DFT results

Compound, Symmetry, Method, Result
Cs3TlAu6S5, P31m, r2SCAN+rVV10, in-plane (ab) electron effective mass 0.91 m_e; conduction-band effective mass along c 0.88 m_e
monoclinic Sr2BiPtO6, "C2/m, #12", r²SCAN, electron effective mass along b 8.4 m_e; conduction-band effective mass at 3° from the normal to the (001) plane 9.7 m_e; electron mass 3° off the a-axis 26 m_e